Calculated properties

At the r2SCAN+rVV10 level, Fd-3m LiGa(110) on F-43m BN(110) (remark: this method failed a lab check: work of separation) shows a work of separation of 0.890 J/m². According to r2SCAN meta-GGA, ScNiPdGa (F-43m, No. 216) has an interband ε2 (0.5 eV) of 32, an interband ε2 (0.75 eV) of 22, an interband ε2 (1 eV) of 22, an interband ε2 (1.25 eV) of 31, an interband ε2 (1.5 eV) of 16 and an interband ε2 (2 eV) of 10.